Calculated properties

HSE06 with spin–orbit coupling predicts that the interface of Hg₀.₀₆₂₅Zn₀.₅Cd₀.₄₃₇₅Se with MgS₀.₅Se₀.₅ on a (110) GaAs substrate has an electron barrier from the first layer into the second of 1.112 eV, a hole barrier from the first layer into the second of 1.205 eV, a computed first layer's gap of 1.526 eV and a computed second layer's gap of 3.843 eV. a dielectric-dependent hybrid with spin–orbit coupling predicts that the interface of Ca₀.₅Pb₀.₅Zr₀.₇₅Ti₀.₂₅O₃ with Ba₀.₅Pb₀.₅SnO₃ on a (001) PbHf₀.₇₅Sn₀.₂₅O₃ substrate (remark: this method failed a lab check: barrier for electrons) has an electron barrier from the first layer into the second of -1.287 eV. HSE06 with spin–orbit coupling gives the interface of Hg₀.₄₃₇₅Zn₀.₀₆₂₅Cd₀.₅Te with In₀.₅Al₀.₅Sb on a (110) Zn₀.₀₆₂₅Cd₀.₉₃₇₅Te substrate (remark: this method failed a lab check: barrier for electrons) an electron barrier from the first layer into the second of 0.299 eV. HSE06 with spin–orbit coupling gives the interface of InAs₀.₅₆₂₅Sb₀.₄₃₇₅ with AlSb on a (001) InAs₀.₅₆₂₅Sb₀.₄₃₇₅ substrate (remark: a layer has next to no gap) an electron barrier from the first layer into the second of 1.18 eV, a hole barrier from the first layer into the second of 0.117 eV, a computed first layer's gap of 0.0277 eV and a computed second layer's gap of 1.32 eV. a dielectric-dependent hybrid with spin–orbit coupling predicts that SrZr0.25Sn0.75O3/LaAl0.75In0.25O3 on KTaO3(001) (remark: this method failed a lab check: barrier for electrons) has an electron barrier from the first layer into the second of 1.316 eV. HSE06 with spin–orbit coupling gives the interface of AlAs₀.₃₇₅Sb₀.₆₂₅ with In₀.₅₆₂₅Ga₀.₄₃₇₅As on a (001) InP substrate an electron barrier from the first layer into the second of -0.922 eV, a hole barrier from the first layer into the second of 0.110 eV, a computed first layer's gap of 1.414 eV and a computed second layer's gap of 0.601 eV. HSE06 with spin–orbit coupling gives the interface of Al₀.₁₂₅Ga₀.₈₇₅N with Al₀.₅₆₂₅Ga₀.₄₃₇₅N on a (101̄0) GaN substrate an electron barrier from the first layer into the second of 0.433 eV, a computed first layer's gap of 3.418 eV and a computed second layer's gap of 4.117 eV. HSE06 with spin–orbit coupling predicts that the interface of In₀.₁₈₇₅Ga₀.₈₁₂₅N with In₀.₀₆₂₅Al₀.₉₃₇₅N on a (0001) Al₀.₀₆₂₅Ga₀.₉₃₇₅N substrate has an electron barrier from the first layer into the second of 1.535 eV, a computed first layer's gap of 2.398 eV and a computed second layer's gap of 4.747 eV.